Task: estimate the r2SCAN result for ordered In0.25Al0.75N (space group Cm, No. 8).
Answer: Miller ratio 0.030 pm/V

Q: What does r2SCAN give for Ho4Na5Si4O16F (space group I-4, No. 82)?
A: The Miller ratio is 0.011 pm/V.

Task: estimate the r2SCAN result for Er4Na5Si4O16F (space group I-4, No. 82).
Answer: Miller ratio 0.010 pm/V